Computed values

Rb2CuVS4 in Fddd, No. 70 by r²SCAN+rVV10 => cell volume (64 atoms) 1653 Å³, volume per atom 25.83 Å³
Ge2SiN4 in Cc, No. 9 by SevenNet-0 (machine-learned potential) => cell volume 305.9 Å³, number of atoms in the cell 28
TaSbAs in P1, No. 1 by GGA-PBEsol => cell volume (Z = 2) 119.4 Å³
PdAsH in Imma by GGA-PBEsol => cell volume (12 atoms) 152.6 Å³, volume per atom 12.72 Å³
Ag3In2I5 in C2/m, No. 12 by HSE => cell volume 684.3 Å³, number of formula units Z 2
NbAs in I41md by r²SCAN => cell volume 140.5 Å³, number of atoms in the cell 8
LiAuS2 in C2/c by GGA-PBE => cell volume 324.9 Å³, number of formula units Z 4
ordered NiP0.5As0.5 in Amm2, No. 38 by PET-MAD-S 1.6 (machine-learned potential) => cell volume 316.2 Å³, number of atoms in the cell 24, volume per atom 13.17 Å³
Y3Ga in Cmmm, No. 65 by r²SCAN => cell volume 227.0 Å³, number of atoms in the cell 8
FeCoPtNi in Pmmm, No. 47 by GGA-PBEsol => cell volume (Z = 1) 47.67 Å³
gallium(III) sulfide in Cmc21, No. 36 by r²SCAN+rVV10 => cell volume 431.0 Å³, number of atoms in the cell 20
Ce6NiBr10 in P-1, No. 2 by r²SCAN+rVV10 => cell volume (17 atoms) 576.5 Å³
ordered Ni3Ge0.5Si0.5 in P4/mmm, No. 123 by r²SCAN => cell volume (8 atoms) 85.92 Å³, volume per atom 10.74 Å³
K2AlF6 in P-3m1 by SevenNet-l3i5 (machine-learned potential) => cell volume 130.8 Å³, number of formula units Z 1
HfCu6Si2 in P4/mmm by r²SCANh => cell volume (9 atoms) 116.4 Å³
β-copper(I) tetraiodomercurate(II) in I-42m, No. 121 by r²SCAN => cell volume (14 atoms) 467.4 Å³
Cd2HgSeTe2 in Imm2 by GGA-PBEsol => cell volume 306.1 Å³, number of formula units Z 2
indium suboxide in Pn-3m, No. 224 by revPBE => cell volume (Z = 2) 140.4 Å³, volume per atom 23.41 Å³
Sr3CoO4Cl in P4mm, No. 99 by r²SCAN+U => cell volume (Z = 1) 156.9 Å³
Sc2Ir5Pt in P4/mmm, No. 123 by r²SCAN => cell volume (Z = 1) 121.1 Å³
HfTiSe3S in Pm by HSE => cell volume 154.9 Å³, number of atoms in the cell 6
TlInCl2 in P4mm, No. 99 by r²SCAN+rVV10 => cell volume (4 atoms) 118.4 Å³
antifluorite potassium telluride by GGA-PBE => cell volume (12 atoms) 559.4 Å³
ScSi2TaO8 in I-4m2 by DFT-LDA => cell volume (24 atoms) 244.0 Å³
Rb2Rh2US6 in C2/m, No. 12 by r²SCAN => cell volume (Z = 2) 534.2 Å³
zirconium nitride in P-62m, No. 189 by DFT-LDA => cell volume 76.05 Å³, number of atoms in the cell 6
CaMo2O(PO4)2 in Pnma by r²SCAN+U => cell volume 717.4 Å³, number of formula units Z 4, volume per atom 12.81 Å³
CaAl2Te4 in I422, No. 97 by PET-OMAD-S (machine-learned potential) => cell volume (Z = 2) 423.8 Å³
La4Pd2Sn5 in C2/m, No. 12 by GGA-PBEsol => cell volume 582.6 Å³, number of formula units Z 2, volume per atom 26.48 Å³
MoRu2Ir2Al4 in P3m1 by DFT-LDA => cell volume 147.8 Å³, number of atoms in the cell 9, volume per atom 16.42 Å³
InGaAlN3 in Cm, No. 8 by PET-OMAD-S (machine-learned potential) => cell volume 295.3 Å³, number of atoms in the cell 24
CuZn3O4 in Amm2, No. 38 by GGA-PBE => cell volume (Z = 2) 196.4 Å³